Computed values

[r2SCAN meta-GGA] Cr2YSi2C (P4/mmm): total magnetic moment = 0.00 μB/formula unit
[PBE+D3(BJ)] VZrHfTe6 (P3m1) (remark: another spin order may be lower): total magnetic moment = 1.22 μB/formula unit
[r2SCAN meta-GGA] Co3CuN (Pm-3m): magnetic moment = 4.92 μB per formula unit
[r2SCANh] V2NaO5 (Pmmn) (remark: in its own antiferromagnetic order): net moment = 0.00 μB/formula unit
[HSE06 hybrid DFT] RuBa2BO6 (Fm-3m) (remark: not the ground state): net moment per formula unit = 3.0 μB
[r2SCAN+D4] RhO2H (Pca21): net magnetic moment = 0.00 μB per formula unit
[r2SCAN meta-GGA] PrLaN2 (P3m1) (remark: 4f moments left out): magnetic moment = 0.00 μB per formula unit
[HSE06+D3] VPSe3 (R-3): total magnetic moment = 0.00 μB/formula unit
[DFT (PBEsol)] NdSbTe (P4/nmm) (remark: other calculations of this phase find no net moment): magnetic moment = 3.08 μB per formula unit
[r2SCAN meta-GGA] MnAg5F8 (P-1) (remark: another spin order may be lower): magnetic moment = 4.00 μB per formula unit
[rVV10] WVNbTaTe8 (Cm) (remark: another spin order may be lower): total magnetic moment = 1.65 μB/formula unit
[r2SCAN meta-GGA] Zn4Fe (I4/m): magnetic moment = 0.00 μB/formula unit
[r2SCAN+U] K2VP2O8 (C2/m) (remark: the magnetic order is undecided): total magnetic moment per formula unit = 1.00 μB
[r2SCAN meta-GGA] α-VAgO3: total spin moment per formula unit = 0.00 μB
[r2SCAN meta-GGA] Ca4SrBa3 (Im-3m): net magnetic moment = 0.27 μB per formula unit
[HSE06 hybrid DFT] Nb2NaKN4 (I-4): total spin moment = 0.00 μB per formula unit
[optB88-vdW] Co3FeGe (Cmcm): magnetic moment = 6.64 μB/formula unit
[r2SCAN meta-GGA] MnIr2 (Cmcm): total magnetic moment = 0.00 μB/formula unit
[HSE06 hybrid DFT] PtCoBa2N (P4/mmm): net magnetic moment = 0.00 μB per formula unit
[r2SCAN meta-GGA] Fe3RhIr6 (P21/m): net magnetic moment = 0.00 μB per formula unit
[r2SCAN+rVV10] NbCuAu3As3 (Cm): net moment per formula unit = 0.00 μB
[r2SCAN+rVV10] ZnFe6Ge (P4/mmm) (remark: another spin order may be lower): total magnetic moment per formula unit = 14.71 μB
[r2SCAN meta-GGA] delafossite AlCuO2 (R-3m): total moment μ_tot = 0.00 μB per formula unit
[r2SCAN meta-GGA] Hf4CN2S2 (R-3m): magnetic moment = 0.00 μB/formula unit
[r2SCAN+rVV10] ZnO2H2 (Pmn21): net magnetic moment = 0.00 μB per formula unit
[AM05] Pt7Co3 (C2/m): total magnetization per formula unit = 7.66 μ_B
[r2SCAN+rVV10] In3Y9N2 (P-3m1) (remark: the magnetic order is undecided): magnetic moment = 1.79 μB/formula unit
[r2SCAN meta-GGA] Mn2Y2O3Se2 (I4/mmm): magnetic moment = 0.00 μB per formula unit
[r2SCAN+U] MgNiMn3O8 (Pmn21): magnetic moment = 0.00 μB/formula unit
[HSE06 hybrid DFT] Fe3Co5 (Cmmm): total magnetization per formula unit = 18.61 μ_B
[r2SCAN meta-GGA] KBiF6 (P-31c): total spin moment = 0.00 μB per formula unit
[r2SCAN+rVV10] K2BaCu3Sb3 (R-3c): magnetic moment = 0.00 μB/formula unit